Simulation summary

lithium beryllium aluminum sulfide (LiBe₂AlS₄) (No. 121) / r²SCAN / volume of the unit cell 267.7 Å³ / number of formula units Z 2
ruthenium nitride (Ru₂N) (No. 141) / r2SCAN+rVV10 / volume of the unit cell (12 atoms) 134.0 Å³
silver aluminum telluride (AgAlTe₂) (No. 122) / PET-OMAD-S (machine-learned potential) / volume of the unit cell 480.3 Å³ / number of formula units Z 4
indium aluminum phosphide (InAl₄P₅) (No. 160) / GFN1-xTB (tight binding) / volume of the unit cell (hexagonal axes) 674.2 Å³ / number of formula units Z 3 / volume per atom 22.47 Å³
tantalum nickel silicide (TaNiSi) (No. 189) / MACE-MPA-0 (machine-learned potential) / volume of the unit cell (Z = 3) 121.3 Å³ / volume per atom 13.48 Å³
intermetallic YHfCu₄ (No. 123) / GGA-PBEsol / volume of the unit cell 94.34 Å³ / number of formula units Z 1
tin gallium telluride (Sn₂Ga₂Te₅) (No. 164) / DFT-LDA / volume of the unit cell (Z = 1) 251.3 Å³ / volume per atom 27.93 Å³
intermetallic GdPd₄Tl₃ (No. 229) / GGA-PBE / volume of the unit cell (16 atoms) 324.0 Å³
europium silicide (EuSi₃) (No. 123) / r²SCAN / volume of the unit cell (Z = 1) 72.49 Å³
niobium arsenide (Nb₅As₄) (No. 87) / GGA-PBE / volume of the unit cell 340.1 Å³ / number of formula units Z 2 / volume per atom 18.90 Å³
Sc2IrNi2Pt (C2/c) / HISS / volume of the unit cell 360.4 Å³ / number of formula units Z 4
Ta13W6Tl (P4/nmm) / r2SCAN+rVV10 / volume of the unit cell (40 atoms) 704.0 Å³
LaRuSiO (P4/nmm) / GGA-PBEsol / volume of the unit cell 141.1 Å³ / number of atoms in the cell 8
BiTeI (No. 156) / PET-MAD-S 1.6+D3(BJ) (machine-learned potential) / volume of the unit cell (Z = 1) 113.8 Å³
intermetallic Ag₂Al (No. 139) / SevenNet-l3i5 (machine-learned potential) / volume of the unit cell (Z = 2) 102.7 Å³ / volume per atom 17.12 Å³
thallium aluminum telluride (Tl₂Al₄Te₉) (No. 2) / r2SCAN+rVV10 / volume of the unit cell 479.2 Å³ / number of atoms in the cell 15